DFT results

## C$_{14}$H$_{30}$N$_2$O$_{14}$ (space group P$\bar{1}$)
r²SCAN+rVV10 results
elastic stiffness C11: 73.9 GPa
elastic stiffness C12: 12.2 GPa
elastic stiffness C13: 18.1 GPa
elastic stiffness C22: 20.6 GPa
elastic stiffness C23: 13.4 GPa
elastic stiffness C33: 36.6 GPa

## amorphous Si$_{0.7}$Al$_{0.3}$O$_{1.084}$N$_{0.51}$
r²SCAN+rVV10 results
remark: a learned potential made the glass
mean Born effective charge of aluminum: 2.73 e
mean Born effective charge of nitrogen: -2.15 e
mean Born effective charge of oxygen: -1.83 e
mean Born effective charge of silicon: 3.22 e